1. a-PbO-ZrO2-Al2O3 (molar ratio 42.4:40:17.6): r2SCAN+rVV10 (remark: a learned potential made the glass) harmonic specific heat at 100 K 0.159 kJ/(kg K), harmonic specific heat at 150 K 0.226 kJ/(kg K), harmonic specific heat at 200 K 0.278 kJ/(kg K), harmonic specific heat at 250 K 0.317 kJ/(kg K), harmonic specific heat at 300 K 0.345 kJ/(kg K), harmonic specific heat at 400 K 0.382 kJ/(kg K)
2. a-ZrO2-TiO2-Nb2O5 (molar ratio 52.9:41.3:5.8): r2SCAN+rVV10 (remark: a learned potential made the glass) harmonic specific heat at 500 K 0.627 kJ/(kg K), harmonic specific heat at 600 K 0.650 kJ/(kg K)
3. a-Te58Se22Ge20: r2SCAN+rVV10 (remark: a learned potential made the glass) harmonic specific heat at 100 K 0.182 kJ/(kg K), harmonic specific heat at 150 K 0.207 kJ/(kg K), harmonic specific heat at 200 K 0.218 kJ/(kg K), harmonic specific heat at 250 K 0.224 kJ/(kg K), harmonic specific heat at 300 K 0.227 kJ/(kg K), harmonic specific heat at 400 K 0.231 kJ/(kg K)
4. a-SnO2-In2O3-Ga2O3 (21.8 mol% In2O3 and 19 mol% Ga2O3, balance SnO2): r2SCAN+rVV10 (remark: a learned potential made the glass) harmonic specific heat at 100 K 0.166 kJ/(kg K), harmonic specific heat at 150 K 0.247 kJ/(kg K), harmonic specific heat at 200 K 0.309 kJ/(kg K), harmonic specific heat at 250 K 0.356 kJ/(kg K), harmonic specific heat at 300 K 0.390 kJ/(kg K), harmonic specific heat at 400 K 0.434 kJ/(kg K)
5. a-Al2O3-ZrO2 (molar ratio 62.6:37.4): r2SCAN+rVV10 (remark: a learned potential made the glass) harmonic specific heat at 500 K 0.817 kJ/(kg K), harmonic specific heat at 600 K 0.857 kJ/(kg K)
6. amorphous Ge36As20Se25Te19: r2SCAN+rVV10 (remark: a learned potential made the glass) harmonic specific heat at 100 K 0.206 kJ/(kg K), harmonic specific heat at 150 K 0.245 kJ/(kg K), harmonic specific heat at 200 K 0.264 kJ/(kg K), harmonic specific heat at 250 K 0.273 kJ/(kg K), harmonic specific heat at 300 K 0.279 kJ/(kg K), harmonic specific heat at 400 K 0.285 kJ/(kg K)
7. a-S48Te47Ge5: r2SCAN+rVV10 (remark: a learned potential made the glass) harmonic specific heat at 100 K 0.214 kJ/(kg K), harmonic specific heat at 150 K 0.253 kJ/(kg K), harmonic specific heat at 200 K 0.275 kJ/(kg K), harmonic specific heat at 250 K 0.287 kJ/(kg K), harmonic specific heat at 300 K 0.295 kJ/(kg K), harmonic specific heat at 400 K 0.303 kJ/(kg K)
8. a-HfO2-BaO (molar ratio 81:19): r2SCAN+rVV10 (remark: a learned potential made the glass) harmonic specific heat at 500 K 0.317 kJ/(kg K), harmonic specific heat at 600 K 0.327 kJ/(kg K)
9. a-ZrO2-HfO2-Al2O3 (molar ratio 42.1:40.9:17): r2SCAN+rVV10 (remark: a learned potential made the glass) harmonic specific heat at 100 K 0.145 kJ/(kg K), harmonic specific heat at 150 K 0.229 kJ/(kg K), harmonic specific heat at 200 K 0.298 kJ/(kg K), harmonic specific heat at 250 K 0.351 kJ/(kg K), harmonic specific heat at 300 K 0.391 kJ/(kg K), harmonic specific heat at 400 K 0.442 kJ/(kg K)
10. a-SiO2-K2O (molar ratio 82.4:17.6): r2SCAN+rVV10 (remark: a learned potential made the glass; the cells have voids) harmonic specific heat at 500 K 0.920 kJ/(kg K), harmonic specific heat at 600 K 0.971 kJ/(kg K)
11. amorphous Ge28Sb19Te28Se25: r2SCAN+rVV10 (remark: a learned potential made the glass) harmonic specific heat at 500 K 0.249 kJ/(kg K), harmonic specific heat at 600 K 0.250 kJ/(kg K)
12. amorphous Co73Hf20Zr7: r2SCAN (remark: a learned potential made the glass) harmonic specific heat at 100 K 0.183 kJ/(kg K), harmonic specific heat at 150 K 0.232 kJ/(kg K), harmonic specific heat at 200 K 0.255 kJ/(kg K), harmonic specific heat at 250 K 0.267 kJ/(kg K), harmonic specific heat at 300 K 0.275 kJ/(kg K), harmonic specific heat at 400 K 0.282 kJ/(kg K)
13. Fe84.7B7.8P3.8Si2.8Cu0.7C0.2 metallic glass: r2SCAN (remark: a learned potential made the glass) harmonic specific heat at 100 K 0.239 kJ/(kg K), harmonic specific heat at 150 K 0.334 kJ/(kg K), harmonic specific heat at 200 K 0.388 kJ/(kg K), harmonic specific heat at 250 K 0.419 kJ/(kg K), harmonic specific heat at 300 K 0.439 kJ/(kg K), harmonic specific heat at 400 K 0.462 kJ/(kg K)
14. amorphous Ge23Sb23Se29Te25: r2SCAN+rVV10 (remark: a learned potential made the glass) harmonic specific heat at 100 K 0.193 kJ/(kg K), harmonic specific heat at 150 K 0.220 kJ/(kg K), harmonic specific heat at 200 K 0.232 kJ/(kg K), harmonic specific heat at 250 K 0.238 kJ/(kg K), harmonic specific heat at 300 K 0.242 kJ/(kg K), harmonic specific heat at 400 K 0.246 kJ/(kg K)
15. a-Nb2O5-La2O3 (molar ratio 67:33): r2SCAN+rVV10 (remark: a learned potential made the glass) harmonic specific heat at 100 K 0.189 kJ/(kg K), harmonic specific heat at 150 K 0.276 kJ/(kg K), harmonic specific heat at 200 K 0.340 kJ/(kg K), harmonic specific heat at 250 K 0.388 kJ/(kg K), harmonic specific heat at 300 K 0.423 kJ/(kg K), harmonic specific heat at 400 K 0.469 kJ/(kg K)
16. a-SnO2-Ga2O3-In2O3 (25.5 mol% Ga2O3 and 20.4 mol% In2O3, balance SnO2): r2SCAN+rVV10 (remark: a learned potential made the glass) harmonic specific heat at 500 K 0.470 kJ/(kg K), harmonic specific heat at 600 K 0.485 kJ/(kg K)